r²SCAN+rVV10 run on C4H3N3O4Zn (space group Pca21) finished: effective mass of electrons = 26.00 m0